First-principles data

LiBe6 (space group R-3), spin-orbit: if heavy by anisotropic Eliashberg theory in r2SCAN -> superconducting temperature by anisotropic Eliashberg theory in r2SCAN, with any correction for spin-orbit coupling 0.5 K
Fe5AlSi4 (space group P4/mmm, #123) by anisotropic Eliashberg theory in r2SCAN -> superconducting temperature by anisotropic Eliashberg theory in r2SCAN, with any correction for spin-orbit coupling 0.0 K
B1 zirconium mononitride, spin-orbit: if heavy by anisotropic Eliashberg theory in r2SCAN -> superconducting temperature by anisotropic Eliashberg theory in r2SCAN, with any correction for spin-orbit coupling 14.3 K